Computed values

r2SCAN+rVV10 shifted to the HSE06 gap predicts that KAs in P212121, no. 19 has an index of refraction along a at a wavelength of 589 nm of 3.18, a refractive index nb at 589 nm of 2.89 and a refractive index for 589 nm light polarised parallel to the c-axis of 2.93.
r2SCAN shifted to the HSE06 gap gives NaAgAl2S4 in I-42m, no. 121 a refractive index for 589 nm light polarised normal to the c axis of 2.17 and a refractive index for 589 nm light polarised parallel to the c-axis of 2.24.
r2SCAN+rVV10 shifted to the HSE06 gap predicts that CsAgCdTe2 in I-4m2, no. 119 has a refractive index for 589 nm light polarised normal to the c axis of 2.87 and a refractive index for 589 nm light polarised parallel to the c-axis of 2.95.
r2SCAN shifted to the HSE06 gap with spin–orbit coupling gives K5CuPoO2 in P4/mmm, no. 123 a refractive index for 589 nm light polarised normal to the c axis of 1.93 and a refractive index for 589 nm light polarised parallel to the c-axis of 2.02.
r2SCAN+rVV10 shifted to the HSE06 gap predicts that C20H15BrN2OS in P-1, no. 2 has a 589 nm refractive index along an indicatrix axis inclined at 40° to b of 1.80, a refractive index at 589 nm for light polarized at 43° to a of 1.91 and a refractive index at 589 nm for light polarized at 49° to a of 2.05.
r2SCAN+U shifted to the HSE06 gap gives Ba2Ti2F11 in P3221 a refractive index for 589 nm light polarised normal to the c axis of 1.54 and a refractive index for 589 nm light polarised parallel to the c-axis of 1.48.
r2SCAN+rVV10 shifted to the HSE06 gap gives LiUBr6 in C2 a refractive index at 589 nm for light polarized at 3° to a of 2.11, a refractive index nb at 589 nm of 2.14 and a refractive index at 589 nm approximately along c* of 2.15.
r2SCAN+rVV10 shifted to the HSE06 gap predicts that MnSbSe2Br in Pnma, no. 62 has an index of refraction along a at a wavelength of 589 nm of 3.25, a refractive index nb at 589 nm of 3.84 and a refractive index for 589 nm light polarised parallel to the c-axis of 3.57.